Q: What does HSE06 hybrid DFT give for InAl2N3 in Cmc21?
A: The calculated minimum direct band gap is 3.51 eV.

Task: estimate the r2SCAN meta-GGA result for TlTaO3 in Pm-3m.
Answer: calculated minimum direct band gap 0.94 eV

Q: What does r²SCAN+rVV10 give for NiHfS3 in P-31c?
A: The calculated minimum direct band gap is 0.96 eV.

Task: estimate the r2SCAN meta-GGA result for CaV2O6 in C2/m.
Answer: calculated minimum direct band gap 3.23 eV

Q: What does HSE06 hybrid DFT give for AcScNpO6 in P-31c?
A: The calculated minimum direct band gap is 3.90 eV.

Q: What does HSE06 hybrid DFT give for Rb2NaPaTe4 in P2/m?
A: The calculated minimum direct band gap is 1.75 eV, the calculated electronic band gap Eg with SOC included is 1.41 eV and the calculated smallest same-k valence-to-conduction gap with SOC is 1.57 eV.

Task: estimate the HSE06 hybrid DFT result for C10H16ClNO in P21.
Answer: calculated minimum direct band gap 5.17 eV and calculated electronic band gap Eg with SOC included 5.17 eV

Q: What does HSE06 hybrid DFT give for CsSrRuCl6 in P312?
A: The calculated minimum direct band gap is 2.25 eV.

Task: estimate the HSE06 hybrid DFT result for Hg2AsCl2 in C2/m.
Answer: calculated minimum direct band gap 2.54 eV, calculated electronic band gap Eg with SOC included 2.28 eV and calculated smallest same-k valence-to-conduction gap with SOC 2.57 eV

Q: What does HSE06 hybrid DFT give for K2GeP2 in Ibam?
A: The calculated minimum direct band gap is 2.16 eV and the calculated electronic band gap Eg with SOC included is 1.91 eV.

Task: estimate the r2SCAN meta-GGA result for Ca4CoN4 in I4/m.
Answer: calculated minimum direct band gap 0.78 eV

Task: estimate the r2SCAN meta-GGA result for Cu2CoGeSe4 in I-42m.
Answer: calculated minimum direct band gap 0.51 eV